Q: What does r2SCAN give for tetragonal Cu6AgAu6 (I4/mmm)?
A: The magnetic moment is 0.00 μB/formula unit.

Q: What does PBEsol+SOC give for rhombohedral CoPtNiAl (R3m) (remark: another spin order may be lower)?
A: The magnetic moment is 1.68 μB/formula unit.

Task: estimate the r2SCAN result for cubic Si3(BO3)4 (I-43d).
Answer: magnetic moment 0.00 μB/formula unit

Q: What does PBEsol give for tetragonal LiGaS2 (I-42d)?
A: The magnetic moment is 0.00 μB/formula unit.

Task: estimate the HSE06 result for Hf2ZrMoSe8 (C2/m) (remark: doubtful: a missing or small moment may come from starting with too little spin, or none).
Answer: magnetic moment 0.00 μB/formula unit

Task: estimate the r2SCAN result for monoclinic LuHfNbO6 (P21).
Answer: magnetic moment 0.00 μB/formula unit

Q: What does r2SCAN+D4 give for trigonal CuScSe2 (P3m1)?
A: The magnetic moment is 0.00 μB/formula unit.

Q: What does r2SCAN+rVV10 give for monoclinic Sb2O5 (C2/c)?
A: The magnetic moment is 0.00 μB/formula unit.

Task: estimate the r2SCAN result for rhombohedral RbNb(BO3)2 (R-3m).
Answer: magnetic moment 0.00 μB/formula unit

Task: estimate the r2SCAN result for trigonal AlSi3C3N (P3m1).
Answer: magnetic moment 0.00 μB/formula unit

Q: What does r2SCAN give for cubic Th3Ni3Sb4 (I-43d)?
A: The magnetic moment is 0.00 μB/formula unit.

Task: estimate the r2SCAN result for Ag2CuTaSe4 (P-42m).
Answer: magnetic moment 0.00 μB/formula unit

Q: What does vdW-DF3-opt2 give for Ga2S3 (P321)?
A: The magnetic moment is 0.00 μB/formula unit.

Q: What does PBEsol give for hexagonal TiTa2CN2 (P-6m2) (remark: doubtful; another spin order may be lower)?
A: The magnetic moment is 0.66 μB/formula unit.

Q: What does r2SCANh give for monoclinic TiTaO4 (C2/m)?
A: The magnetic moment is 0.87 μB/formula unit.

Task: estimate the r2SCAN result for LaYGa2O6 (Pmn21).
Answer: magnetic moment 0.00 μB/formula unit